Calculated properties

When RbGdCl$_{4}$ (P2/c) is calculated with HSE06, the computed energy band gap is 6.10 eV.
We ran HSE06 on V4GaSn (P4/mmm) (on the lattice of V4GaGe) and found that its computed energy band gap is 0.00 eV.
We ran r2SCAN on Hg6SeTe5 (P-4m2) and found that its computed energy band gap is 0.00 eV.
When BaCdF4 (Cmcm) (on the lattice of BaMgF4) is calculated with HSE06, the computed energy band gap is 5.86 eV.
We ran r2SCAN on CaNi$_{2}$Si$_{2}$ (I4/mmm) and found that its computed energy band gap is 0.00 eV.
When Y2Pd3ZnSi4 (P-4m2) is calculated with HSE06, the computed energy band gap is 0.00 eV.
We ran PBEsol on Mg$_{2}$CuSi$_{2}$ (P4/mbm) and found that its computed energy band gap is 0.00 eV.
When KLi$_{2}$MoF$_{6}$ (C2) is calculated with HSE06, the computed energy band gap is 4.52 eV.
We ran HSE06 on BiMg$_{2}$AlO$_{6}$ (R3) and found that its computed energy band gap is 3.06 eV.
When C$_{14}$H$_{16}$Cl$_{2}$N$_{2}$O$_{6}$ (P-1) is calculated with DD-r²SCANH, the computed energy band gap is 4.14 eV.
When Ac$_{2}$CuP$_{2}$O (C2/m) is calculated with HSE06, the computed energy band gap is 0.47 eV.
We ran HSE06 on Sr2NBr (P63/mmc) and found that its computed energy band gap is 2.97 eV.
When Tl$_{4}$NpO$_{5}$ (I4/m) is calculated with r²SCAN+rVV10, the computed energy band gap is 1.64 eV.
We ran HSE06 on CaYZn$_{2}$Ge$_{2}$ (P-3m1) and found that its computed energy band gap is 0.00 eV.
When Tl$_{3}$HoEr$_{2}$Te$_{6}$ (C2/m) is calculated with r²SCAN+rVV10 (remark: 4f levels left out), the computed energy band gap is 0.75 eV.
When MoFeIrPb (R3m) is calculated with PBEsol+DMFT, the computed energy band gap is 0.00 eV.